DFT results

| Crystal | Space group | Functional | Result |
|---|---|---|---|
| C6H6BIO2 | P-1, No. 2 | HSE06+D3 | unit cell volume (32 atoms) 386.3 Å³ |
| CrGeS3 | R-3 | r2SCAN+rVV10 | volume of the unit cell (hexagonal axes, Z = 6) 580.8 Å³ |
| Ba1 Mg2 O7 Si2 | C2/c, No. 15 | r2SCAN+D3(BJ)-ATM+SOC | conventional cell volume (96 atoms) 1248 Å³; volume per atom 13.00 Å³ |
| Ge1 S2 | C2, No. 5 | HSE06 | unit-cell volume (Z = 16) 2343 Å³; volume per atom 48.82 Å³ |